DFT results

r2SCAN predicts that AgF2 (silver fluoride) in I4/mcm has an in-plane electron effective mass m*ab of 2.6 m₀ and a me*[001] of 0.70 m₀. HSE06 + spin-orbit coupling predicts that conduction electrons in SiSe in Cmc2_1 has a thermopower at 600 K for a doping level of 1e+18 cm⁻³ of -541 μV/K, a thermopower at 600 K for a doping level of 1e+19 cm⁻³ of -345 μV/K, a thermopower at 600 K for a doping level of 1e+20 cm⁻³ of -166 μV/K and a thermopower at 600 K for a doping level of 1e+21 cm⁻³ of -54 μV/K. r2SCAN predicts that a (150) slab of TiNbRu2 intermetallic in Cmmm has a WF of 3.83 eV. r2SCAN+rVV10 gives Sr3BiP (strontium bismuth phosphide) in P2_1/c a Bi 6s orbital occupancy per atom of 1.8, an occupied Bi 6s band centre relative to the VBM of -9.75 eV, a Bi 6p orbital occupancy per atom of 4.9, an occupied Bi 6p band centre relative to the VBM of -1.17 eV, a P 3p orbital occupancy per atom of 4.9 and an occupied P 3p band centre relative to the VBM of -1.12 eV. PBEsol gives Mg2CdZnO4 (magnesium cadmium zinc oxide) in I-42m a lowest q = 0 optical phonon frequency ν_opt (minus sign if imaginary) of 123.9 cm⁻¹, a ⟨ε∞⟩ of 4.196 and a directionally averaged long-wavelength refractive index of 2.049. r2SCAN + spin-orbit coupling gives LiSnO(AsO4) in C2/c a r2SCAN-calculated gap including spin-orbit effects of 2.96 eV. r2SCAN+rVV10 predicts that Ba4GeAs4 in P-43n has an average Bader charge of Ba of 1.33 e, an average Bader charge of Ge of 0.28 e and an average Bader charge of As of -1.40 e. r2SCAN predicts that Zn3Al2S6 in R3 (at 600 K) has a median mean free path of heat-carrying phonons of 100 nm, a median vg of heat-carrying phonons of 2.8 km/s and a median τ of heat-carrying phonons of 29 ps. r2SCAN gives PbZn7O8 (lead zinc oxide) in P3m1 ((0001) biaxial strain, ε∥ = +4.5%, ε⊥ = 0) a CBM effective mass of 0.53 m₀. r2SCAN predicts that BaAc2Tl3 intermetallic in P4/mmm has an imaginary part of the dielectric constant due to interband transitions at 0.5 eV of 43, an imaginary part of the dielectric constant due to interband transitions at 0.75 eV of 34, an imaginary part of the dielectric constant due to interband transitions at 1 eV of 33, an imaginary part of the dielectric constant due to interband transitions at 1.25 eV of 32, an imaginary part of the dielectric constant due to interband transitions at 1.5 eV of 31 and an imaginary part of the dielectric constant due to interband transitions at 2 eV of 18. r2SCAN gives LaRh5Ge2 (lanthanum rhodium germanide) in Immm a single-crystal elastic constant C11 of 216 GPa, a single-crystal elastic constant C12 of 131 GPa, a single-crystal elastic constant C13 of 124 GPa, a single-crystal elastic constant C22 of 289 GPa, a single-crystal elastic constant C23 of 151 GPa and a single-crystal elastic constant C33 of 242 GPa. PBEsol predicts that InScAl3N5 (indium scandium aluminum nitride) in R3m (-1.2% [0001] uniaxial strain) has a V/N of 12.1 Å³ per atom. r2SCAN gives Mn2P2S7 in C2 (calculated at 300 K) a grain-interior phonon thermal conductivity parallel to a at 100 nm grain size of 1.6 W/m·K, an intragrain lattice thermal conductivity along b for a grain size of 100 nm of 1.3 W/m·K and a c-axis κph within one 100 nm crystallite of 1.5 W/m·K. r2SCAN+U gives Ba4Ta3VO12 (barium tantalum vanadium oxide) in Im-3m an imaginary part of the dielectric constant due to interband transitions at 3 eV of 0.47 and an imaginary part of the dielectric constant due to interband transitions at 5 eV of 2.4. r2SCAN+U shifted to the HSE06 gap predicts that VFr3OF5 in I4mm has an energy at which direct absorption first reaches 1 per micrometre of 6.47 eV, a calculated optical absorption onset relative to Eg of 2.36 eV, an energy at which direct absorption first reaches 10 per micrometre of 6.55 eV, an α at 589 nm (direct transitions only) of 0.00 per μm and an ideal solar cell efficiency for a 0.5 μm thick absorber with direct absorption only of 0.0 %. r2SCAN+rVV10 predicts that non-crystalline Al0.6Hf0.31Ta0.09O1.745 (remark: a learned potential made the glass; this method failed its lab check; its conductivities tend to be low) has an AF thermal conductivity at 600 K of 1.13 W/m·K.